Calculated properties

WMoRu₂ (Cmmm)
functional: OFR2
unit cell volume: 116.3 Å³
number of formula units Z: 2
volume per atom: 14.53 Å³

CdB (R3̄m)
functional: r2SCAN meta-GGA
unit cell volume (hexagonal axes): 164.9 Å³
number of formula units Z: 6

Mg₅VRh₆ (Cmmm)
functional: N12
unit cell volume: 344.7 Å³
number of atoms in the cell: 24

TiRuSi (Pnma)
functional: PET-OMat-S (machine-learned potential)
unit cell volume (Z = 4): 174.8 Å³

NASICON-type CaTi₄(PO₄)₆
functional: r2SCAN meta-GGA
volume of the unit cell (hexagonal axes): 1348 Å³
number of atoms in the cell: 105

Ga4NAs3 (Cm)
functional: MACE-MPA-0 (machine-learned potential)
unit cell volume (Z = 2): 325.3 Å³
volume per atom: 20.33 Å³

La₂Cu₄GeP₃ (P4̄m2)
functional: r2SCAN meta-GGA
unit cell volume (Z = 1): 170.0 Å³

AgTaO₃ (R3̄c)
functional: MACE-MPA-0 (machine-learned potential)
unit cell volume (hexagonal axes, Z = 6): 375.2 Å³

Ti₂VSi₂Ge (Cmmm)
functional: PET-MAD-S 1.6 (machine-learned potential)
cell volume (12 atoms): 172.3 Å³
volume per atom: 14.36 Å³

Pd₃ZnIn₂ (P4/mmm)
functional: SevenNet-l3i5 (machine-learned potential)
remark: doubtful: it relaxed to a cell whose proportions differ from the given one's by over 8%
conventional cell volume (Z = 1): 101.8 Å³

SrTl (Pm3̄m)
functional: r2SCAN+rVV10
unit cell volume: 65.56 Å³
number of formula units Z: 1
volume per atom: 32.78 Å³

Ni5B16 (Pmma)
functional: r2SCAN meta-GGA
unit cell volume: 307.9 Å³
number of formula units Z: 2

LuO(OH) (Pnma)
functional: HSE06 hybrid DFT
conventional cell volume (16 atoms): 149.9 Å³
volume per atom: 9.370 Å³

ScInS₂ (P6₃/mmc)
functional: r2SCAN meta-GGA
unit cell volume: 180.2 Å³
number of formula units Z: 2

ordered Hf₀.₇₅Ti₀.₂₅O₂ (C222)
functional: DFT (PBEsol)
volume of the conventional unit cell (24 atoms): 315.8 Å³

Ca₂Al₂O₅ (Fmmm)
functional: r2SCAN meta-GGA
unit cell volume (72 atoms): 818.6 Å³

KBe₂H₅ (C2)
functional: r2SCAN meta-GGA
unit cell volume: 175.5 Å³
number of atoms in the cell: 16

Ba₂Zr₂AsP (Imma)
functional: PET-OMAD-S (machine-learned potential)
unit cell volume: 757.0 Å³
number of formula units Z: 4
volume per atom: 31.54 Å³

LiAgGe2Cl6 (R3)
functional: r2SCAN meta-GGA
unit-cell volume (hexagonal axes): 817.8 Å³
number of atoms in the cell: 30
volume per atom: 27.26 Å³

MnFe₂B₄ (Immm)
functional: r2SCAN+rVV10
unit cell volume: 110.3 Å³
number of atoms in the cell: 14

MnTcO3 (Pnma)
functional: r2SCAN+U
volume of the unit cell: 215.0 Å³
number of atoms in the cell: 20

Pb2ZrRuO6 (Fm-3m)
functional: DFT (PBEsol)
volume of the conventional unit cell: 519.9 Å³
number of atoms in the cell: 40

SnSi₂O₆ (C222)
functional: r2SCAN meta-GGA
unit cell volume: 291.0 Å³
number of atoms in the cell: 18
volume per atom: 16.17 Å³

MoVTe₄ (P6̄m2)
functional: rVV10
unit cell volume: 160.1 Å³
number of formula units Z: 1

BaHSBr (R3m)
functional: r2SCAN+rVV10
conventional cell volume (hexagonal axes): 359.0 Å³
number of formula units Z: 3

HfZrInN (P3̄m1)
functional: r2SCAN+D3(BJ)-ATM
volume of the conventional unit cell (8 atoms): 135.7 Å³
volume per atom: 16.96 Å³

Pb₅Se₄Te (C2/m)
functional: r2SCAN meta-GGA
volume of the conventional unit cell: 609.9 Å³
number of formula units Z: 2

KNiZnGa4 (P4/mmm)
functional: r2SCAN meta-GGA
conventional cell volume: 139.1 Å³
number of atoms in the cell: 7
volume per atom: 19.87 Å³

Sc₂BiAlO₆ (R3)
functional: DFT-LDA
volume of the conventional unit cell (hexagonal axes): 346.4 Å³
number of atoms in the cell: 30

Zr₂AuSe₄ (Fd3̄m)
functional: DFT (PBEsol)
volume of the unit cell (Z = 8): 1351 Å³
volume per atom: 24.12 Å³

Ba3MnGaO6 (R-3c)
functional: PBE+U
unit cell volume (hexagonal axes): 1026 Å³
number of formula units Z: 6
volume per atom: 15.54 Å³

Al₄P₃As (Cm)
functional: DFT (PBEsol)
unit cell volume: 336.8 Å³
number of formula units Z: 2